DFT results

Q: What does r2SCAN give for In2 Te6 Zr3 (#12) (no spin)?
A: The density is 6.04 g/cm3, the cohesive energy is 4.05 eV/atom and the total density of states (TDOS) at EF is 0.466 per eV per atom.

Task: estimate the DD-RSH-CAM result for an Au dopant on a Ta site in B-Ta₂O₅.
Answer: emission bandwidth at 300 K for electron capture by a center of charge -1 0.77 eV

Task: estimate the r2SCAN result for recoil-free γ-ray resonance absorption by europium-151 in B3 Ca4 Eu1 O10 (#8).
Answer: isomer shift at Eu nuclei (EuF₃ standard) 1.3 mm/s

Task: estimate the r2SCAN+U result for F5 Fe4 O3 (#63) (at 600 K).
Answer: median phonon MFP for thermal transport 7.8 nm, median group velocity of heat-carrying phonons 3.2 km/s and median relaxation time of heat-carrying phonons 1.9 ps

Task: estimate the AM05 result for In substituting for Mg in geikielite (MgTiO3) (R-3) (1 in 8) (remark: doubtful: it includes the strain energy of another functional's geometry).
Answer: energy of substitution 4.08 eV

Q: What does mBEEF give for Al3 Ca1 Ge1 (#8) (remark: doubtful: it includes the strain energy of another functional's geometry)?
A: The formation energy per atom is -0.25 eV/atom.

Task: estimate the r2SCAN result for Ni3 Pd1 Si4 (#11).
Answer: phonon-limited resistivity at 300 K along the most conductive direction (r2SCAN) 12.20 μΩ·cm

Task: estimate the r2SCAN result for Cu1 Na1 Pa1 Se4 (#11).
Answer: formation energy per atom -1.14 eV/atom

Task: estimate the r2SCAN+rVV10 result for an YZn(100)/K₂HgO₂(001) stack (remark: this method failed a lab check: work of separation).
Answer: work of separation 2.21 J/m^2

Q: What does r2SCAN+rVV10 give for Au1 Br1 Te2 (#8)?
A: The formation energy per atom is -0.21 eV/atom.

Q: What does r2SCAN+rVV10 with HSE06 band edges give for Bi(0001) on C(001) (diamond structure)?
A: The electron barrier height is 3.83 eV.

Q: What does r2SCAN give for CaGe (Cmcm)?
A: The average formation energy E_f for a vacancy set is 1.20 eV.

Task: estimate the PBEsol result for Co3 Ni1 Pd2 Pt2 (#119).
Answer: atomic volume 12.8 A^3/atom

Task: estimate the r2SCAN result for RbKBa2P2 (P-4m2) (2 + 2 superlattice).
Answer: atomic volume 38.2 A^3/atom

Task: estimate the r2SCAN+U+rVV10 result for Tl6Mn3Br14 (P1).
Answer: atomic volume 31.8 A^3/atom

Task: estimate the HSE06 result for Ge2SiAs3 (C2/m).
Answer: calculated electronic band gap of a single layer 2.23 eV